Computed values

Calculations on B on the Si site (B(Si)) in alpha-silicon nitride (P31c) (Wyckoff position 6c at (0.09, 0.83, 0.29)) with r2SCAN with HSE06 band edges yield a no-phonon line energy for electron trapping by the defect in charge state 0 of 4.87 eV, an E_rel (e⁻ capture at q = 0) of 0.77 eV, an avg. phonon energy (e⁻ capture at q = 0) of 95 meV, a lower-bound estimate of the Huang–Rhys parameter S for electron trapping in charge state 0 of 8.1, a classical NMP barrier (e⁻ capture, initial charge state 0) of 5.44 eV and a peak photon energy emitted if electron capture by the 0 charge state is radiative of 4.10 eV. With r2SCAN with HSE06 band edges, we obtain for Eu on the Bi site (Eu(Bi)) in Bi2O2S3Sr2 (C2/m) a zero-phonon line for hole capture in charge state -1 of 1.10 eV, a lattice reorganization energy λ (h⁺ capture, initial q = -1) of 0.36 eV and a vertical emission energy for radiative hole capture by the -1 state of 0.74 eV. Calculations on a native O interstitial (O(i)) in tetragonal bismuth oxychloride with r2SCAN+rVV10 with HSE06 band edges yield a zero-phonon line for hole capture in charge state -2 of 2.34 eV, a lattice reorganization energy λ (h⁺ capture, initial q = -2) of 1.22 eV, a vertical emission energy for radiative hole capture by the -2 state of 1.12 eV and a photoluminescence linewidth at 300 K for recombination of a valence-band hole with the defect in charge state -2 of 0.63 eV. With r2SCAN+rVV10 with HSE06 band edges, we obtain for N on Se's site in SiSe2 (P21/c) (site 4e at 0.49 0.19 0.73) (remark: further charges may be stable) a no-phonon line energy for electron trapping by the defect in charge state 0 of 2.34 eV, an E_rel (e⁻ capture at q = 0) of 0.54 eV, an avg. phonon energy (e⁻ capture at q = 0) of 53 meV, a lower-bound estimate of the Huang–Rhys parameter S for electron trapping in charge state 0 of 10.3, a classical NMP barrier (e⁻ capture, initial charge state 0) of 1.49 eV and a peak photon energy emitted if electron capture by the 0 charge state is radiative of 1.80 eV.